DFT results

## Ca2RhY (Amm2, #38)
r²SCAN+rVV10 results
Fermi-level DOS projected onto Ca 3d orbitals (per eV per Ca atom): 0.45
Fermi-level DOS projected onto Y 4d orbitals (per eV per Y atom): 0.58
Fermi-level DOS projected onto Rh 4d orbitals (per eV per Rh atom): 0.19

## As4Ni2Pd2Ti2Zr (Pm, #6)
DFT-r2SCAN results
Fermi-level DOS projected onto Zr 4d orbitals (per eV per Zr atom): 0.19
Fermi-level DOS projected onto Ti 3d orbitals (per eV per Ti atom): 0.36
Fermi-level DOS projected onto Ni 3d orbitals (per eV per Ni atom): 0.16
Fermi-level DOS projected onto Pd 4d orbitals (per eV per Pd atom): 0.067
Fermi-level DOS projected onto As 4s orbitals (per eV per As atom): 0.004
Fermi-level DOS projected onto As 4p orbitals (per eV per As atom): 0.062